First-principles data

Q: What does r²SCAN give for BiLa [P4/mmm] (spin polarization neglected)?
A: The volume is 32 Å³/atom.